- FeCo4Ni8 (C2/m): r²SCAN+DMFT at 600 K with a fixed double counting, paramagnetic, with an assumed rate for phonons ρ_DMFT(600 K) 48.5 μΩ-cm, DMFT thermopower in the paramagnetic state at 600 K 11 μV K⁻¹